DFT results

RPBE run on NbTaMo in I4mm, tetragonal finished: near-Fermi-level density of states (DOS, window half-width ≈ 0.2 eV) = 0.957 states/eV per atom, average v_F = 4.878 10⁵ m/s
rev-vdW-DF2 run on rhombohedral GeSe in R3m, sheet, 2 layers finished: cleavage energy E_cl = 0.75 J/m2
PW91+SOC run on cubic Mg2Sn finished: theoretical energy gap = 0.00 eV [observed: band gap 0.21 eV (antifluorite, 298 K)]
r²SCAN run on tetragonal MnV2O4 in I4_1/amd, tetragonal finished: density = 4.86 g/cm³, cohesive energy per atom = 5.89 eV atom⁻¹ [observed: MnV2O4 (cubic spinel, Fd-3m): density 4.7 g/cm³ (pycnometry)]
GGA-PBEsol run on ordered Al0.25In0.75 in I4/mmm, tetragonal (remark: doubtful: the cell and its end members may not have kept one structure) finished: enthalpy of mixing ΔH_mix with respect to pure I4/mmm indium and I4/mmm aluminum = 107.5 meV atom⁻¹
r²SCAN run on YBe2 in Fd-3m, cubic finished: average volume per atom = 15.2 Å3/atom
PET-OMATPES, in a cluster expansion on structures that the potential relaxed and DFT didn't run on Mn2Rh4AlSi in P4/mmm, tetragonal, pair: Al Mn (remark: or higher) finished: temperature of complete disorder from a cluster expansion fitted to a machine-learned potential = 4000 K
r²SCAN run on Li2Ni3Te2O12 in R-3, rhombohedral finished: E_f = -1.28 eV atom⁻¹